Computed values

Task: estimate the DFT-r2SCAN result for Fe1 Hf3 N1 (space group Cmcm).
Answer: energy above hull (E$_{hull}$) 32 meV/atom, cohesive energy 6.58 eV/atom, D(E$_{F}$) 0.57 per eV per atom, bare electronic specific heat coefficient γ 6.65 mJ/(mol K²), ρ 12.88 g/cm³ and formation enthalpy with spin-orbit coupling -0.878 eV/atom

Task: estimate the DFT-r2SCAN result for Al4 Ru1 Y1 (space group Pmma).
Answer: energy above hull (E$_{hull}$) 56 meV/atom, cohesive energy 4.75 eV/atom, D(E$_{F}$) 0.31 per eV per atom, bare electronic specific heat coefficient γ 4.32 mJ/(mol K²) and ρ 4.57 g/cm³